First-principles data

hexagonal delafossite CuYO2
functional: r²SCAN
conventional cell volume: 122.5 Å³
number of formula units Z: 2

3C-SiC
functional: PW91
unit cell volume (8 atoms): 84.32 Å³

intermetallic CoIrAl5 (space group Cm, monoclinic)
functional: GGA-PBEsol
unit cell volume (Z = 2): 197.1 Å³

potassium sodium fluoride K3NaF4 (space group R-3m, rhombohedral)
functional: r²SCAN
unit cell volume (hexagonal axes, 24 atoms): 409.0 Å³

rhodium scandium aluminum sulfide RhSc2AlS6 (space group R-3, rhombohedral)
functional: GGA-PBEsol
cell volume (hexagonal axes): 549.6 Å³
number of atoms in the cell: 30

Pd4Sr4SbAs3 (space group Imm2, orthorhombic)
functional: PET-OMAD-S (machine-learned potential)
volume of the unit cell: 576.8 Å³
number of formula units Z: 2
volume per atom: 24.03 Å³

Ti2GaO (space group R3m)
functional: DFT-LDA
cell volume (hexagonal axes, Z = 3): 146.0 Å³

calcium copper antimonide CaCuSb (space group P63/mmc, hexagonal)
functional: r2SCAN+rVV10
unit cell volume (Z = 2): 137.9 Å³
volume per atom: 22.99 Å³

NbO2 (space group I41/amd)
functional: GGA-PBE
conventional cell volume (Z = 4): 144.6 Å³

Mg22SnTe24 (space group Amm2)
functional: r²SCAN
cell volume: 3211 Å³
number of atoms in the cell: 94

Nd3CNCl2 (space group Cm)
functional: r2SCAN+rVV10
unit cell volume: 308.1 Å³
number of formula units Z: 2

B20 RuGe (space group P213, cubic)
functional: rev-vdW-DF2
unit-cell volume: 118.8 Å³
number of formula units Z: 4
volume per atom: 14.85 Å³

spinel Rh2CuS4 (space group Fd-3m, cubic)
functional: HSE
unit cell volume (Z = 8): 940.2 Å³

Rb4W4O13 (space group Cmcm)
functional: r²SCAN
conventional cell volume (84 atoms): 1105 Å³

intermetallic Pd5Ni7 (space group Cmmm, orthorhombic)
functional: r²SCAN
unit-cell volume (24 atoms): 303.4 Å³

cesium lead manganese chloride Cs2PbMnCl6 (space group Fm-3m, cubic)
functional: r²SCAN
volume of the conventional unit cell (Z = 4): 1241 Å³